Computed values

Rh2ZnSn2 (space group P4/mbm)
functional: DFT (r2SCAN)
lightness in the CIE L*a*b* color space: 76
CIELAB a* (+ red, − green): 1
CIE b*: 11
C*: 11

Li5S2Cl (space group P21/c)
functional: DFT (r2SCAN)
cell volume per atom: 16.4 Å3/atom

Y2ZrInN (space group P4/mmm)
functional: DFT (r2SCAN)
Vzz at the In nucleus: -4.42 ×10²¹ V/m²
(Vxx − Vyy)/Vzz at the In site: 0.00
abs(CQ) for In: 82.5 MHz
highest ν_NQR(In): 13.7 MHz
Vzz at the N nucleus: -1.72 ×10²¹ V/m²
(Vxx − Vyy)/Vzz at the N site: 0.00

CsK2PdF5 (space group P4/mbm)
functional: DFT (r2SCAN)
hole effective mass along c: 42 m₀

CsNaInI3 (space group P21/m)
functional: r2SCAN+rVV10
formation energy relative to the convex hull: 68 meV per atom
cohesive energy (E_coh): 2.68 eV per atom
density: 4.20 g cm⁻³
formation energy with SOC: -1.184 eV per atom

Sc3Ag (space group Immm)
functional: DFT (r2SCAN)
shear modulus of elasticity: 37.8 GPa
tensile modulus: 95.1 GPa
Poisson ratio: 0.26
density: 4.53 g cm⁻³
K: 65.4 GPa
AU: 0.54

LaY2Te3 (space group Immm)
functional: r2SCAN+rVV10
calculated electronic band gap: 0.00 eV

Mg3Ni3PdO8 (space group R-3m)
functional: r2SCAN+U
electron effective mass in the ab plane: 0.96 m₀
electron effective mass along c: 0.91 m₀

Ag2CoO2 (space group R-3m), (01-15) face, nonmagnetic calculation
functional: r2SCAN+U+rVV10
work function Φ: 4.55 eV

Ag5HgSbO6 (space group P-31c)
functional: DFT (r2SCAN)
C11: 141 GPa
C12: 104 GPa
C13: 82.6 GPa
C33: 230 GPa
C44: 11.3 GPa
C15: 1.5 GPa

Cu3As2O8 (space group P-1), -1.5% [100] uniaxial strain
functional: DFT (PBEsol)
remark: not the ground state
total magnetic moment per atom: 0.18 μB per atom

ZrSnO4 (space group P21/c)
functional: DFT (PBEsol)
Hill shear modulus: 88.31 GPa
isotropic Young's modulus in the Voigt–Reuss–Hill (VRH) scheme: 231.0 GPa
Poisson's ratio (Voigt–Reuss–Hill average): 0.308
aggregate compressional wave velocity VP: 7.243 km s⁻¹
S-wave velocity of the polycrystalline material: 3.818 km s⁻¹

NaMnFe2(PO4)3 (space group C2/c)
functional: r2SCAN+U
density: 3.58 g cm⁻³
energy relative to competing phases: -9 meV per atom
experiment: density = 3.62 g/cm³ (alluaudite, calculated from X-ray cell)

BaVN2 (space group Cmce), at 300 K
functional: DFT (r2SCAN)
phonon frequency at 50% of cumulative κ_lat (grain size 100 nm): 84 cm⁻¹
phonon frequency at 90% of cumulative κ_lat (grain size 100 nm): 350 cm⁻¹

Tl3AlCl6 (space group Cmc21)
functional: r2SCAN+rVV10 shifted to the HSE06 gap
refractive index along the a axis at 589 nm: 1.89
b-axis refractive index at 589 nm: 1.87
n (E ∥ c, λ = 589 nm): 1.90

Ni7SiAs2P2 (space group I4/mmm)
functional: DFT (r2SCAN)
average Bader volume per Ni atom: 11.0 Å3
average Bader volume per Si atom: 10.8 Å3
average Bader volume per As atom: 18.4 Å3
average Bader volume per P atom: 17.1 Å3

Na2BePH (space group P21/m)
functional: DFT (r2SCAN)
E(VB) − E(VB−1): 0.24 eV

Rb2LiAsO4 (space group Cmc21), conduction electrons
functional: r2SCAN + SOC
thermopower at 300 K for a doping level of 1e+18 cm⁻³: -395 μV K⁻¹
thermopower at 300 K for a doping level of 1e+19 cm⁻³: -205 μV K⁻¹
thermopower at 300 K for a doping level of 1e+20 cm⁻³: -64 μV K⁻¹

NbNiB2 (space group Pnma)
functional: DFT (r2SCAN)
Nb 4d partial density of states at the Fermi level per eV per Nb atom: 0.65
Ni 3d partial density of states at the Fermi level per eV per Ni atom: 0.75
B 2p partial density of states at the Fermi level per eV per B atom: 0.12

Al4SnSe7 (space group Pc), Se vacancy, site 2a at 0.37 0.42 0.69
functional: r2SCAN+rVV10 with HSE06 band edges
free-to-bound emission linewidth at 300 K (electron capture in charge state +2): 0.63 eV

a-Al–Hf–O (25 at.% Al, 12.5 at.% Hf and 62.5 at.% O), N at an interstitial site
functional: hybrid DFT (HSE06)
remark: this method failed its lab check; a learned potential made the glass
site-to-site standard deviation of the ε(+1/0) transition level relative to the valence band maximum: 0.32 eV
site-to-site standard deviation of the ε(0/-1) transition level relative to the valence band maximum: 0.46 eV
site-to-site standard deviation of the ε(-1/-2) transition level relative to the valence band maximum: 0.35 eV
site-to-site standard deviation of the ε(-2/-3) transition level relative to the valence band maximum: 0.26 eV
site-to-site standard deviation of the ε(+1/-1) transition level relative to the valence band maximum: 0.35 eV
site-to-site standard deviation of the ε(-1/-3) transition level relative to the valence band maximum: 0.24 eV

MgNi9Sb2 (space group P4/mmm)
functional: DFT (r2SCAN)
bulk modulus B: 173 GPa

SrCu2Ge (space group P63/mmc)
functional: DFT (r2SCAN)
Cu 3d orbital occupancy per atom: 9.8
centroid of the occupied Cu 3d PDOS (EF = 0): -3.48 eV
Ge 4s orbital occupancy per atom: 1.6
centroid of the occupied Ge 4s PDOS (EF = 0): -9.24 eV
Ge 4p orbital occupancy per atom: 3.9
centroid of the occupied Ge 4p PDOS (EF = 0): -3.18 eV

YSc(AsO4)2 (space group I-4m2), for T = 300 K
functional: DFT (r2SCAN)
lattice thermal conductivity along the a axis within a single 100 nm grain: 4.7 W m-1 K-1
grain-interior phonon thermal conductivity parallel to b at 100 nm grain size: 4.7 W m-1 K-1
intragrain lattice thermal conductivity along c for a grain size of 100 nm: 6.0 W m-1 K-1

FeAs2(010) with a ZnPdF6(01-12) overlayer
functional: r2SCAN+rVV10
W_sep: 1.40 J m-2
d_min (film–substrate): 1.79 angstrom
interface dipole potential: 2.75 eV

BaTm2S4 (space group Pnma)
functional: r2SCAN+rVV10
specific heat at constant volume at 298 K: 0.269 J g⁻¹ K⁻¹

CrHfNbO6 (space group P42nm)
functional: r2SCAN+U
TCW: -10 K

monazite-type neodymium arsenate
functional: DFT (r2SCAN)
C11: 223 GPa
C12: 55.6 GPa
C13: 72.0 GPa
C22: 211 GPa
C23: 78.8 GPa
C33: 195 GPa

C4H10Te (space group P1)
functional: DFT (LDA)
directionally averaged hole effective mass (harmonic mean): 3.506 m₀

Zr2Ni2Cu2InAl (space group P-4m2)
functional: DFT (r2SCAN)
N(EF): 0.41 per eV per atom

Ti11B24As (space group R-3m), dilute limit of As doping
functional: DFT (r2SCAN)
remark: with the As on B
solution energy E_sol of the solute: 3.44 eV
E_sol(dopant) at the solubility limit: 4.37 eV
impurity relaxation volume Ω_rel: 11.7 Å3
solute-vacancy binding energy: 3.28 eV

Hg3H2As2O8 (space group C2/c)
functional: r2SCAN+rVV10 and r2SCAN
frequency of the most intense IR-active phonon: 2514 cm⁻¹
intensity of the strongest IR band: 8899 km/mol
total infrared intensity: 17332 km/mol
ωLO,max: 2605 cm⁻¹